Compound, Space group, Case, Functional, Result
Fe2WO6, Pbcn, at 300 K, r2SCAN+U, lattice thermal conductivity 4.9 W/(m K); isotopically pure lattice thermal conductivity 4.9 W/(m K); lattice thermal conductivity in 100 nm grains 3.4 W/(m K); lattice thermal diffusivity 1.7 mm²/s; isochoric heat capacity 2.94 MJ/(m³ K); heat capacity weighted anharmonic linewidth percent of frequency 2.6
α-BeCl2, "Ibam, No. 72", temp. 300 K, r2SCAN+rVV10, lattice thermal conductivity (a) 0.94 W/(m K); lattice thermal conductivity (b) 0.83 W/(m K); lattice thermal conductivity (c) 13 W/(m K)